Simulation summary

r2SCAN predicts that Ca3Co2Ge4 (space group C2/m) has a hull distance of 61 meV per atom, a crystal binding energy relative to isolated atoms of 3.97 eV/atom, an electronic DOS g(EF) of 0.46 per eV per atom, a bare electronic specific heat coefficient γ of 9.81 mJ/(mol K²) and a volumetric mass density of 4.95 g/cm^3.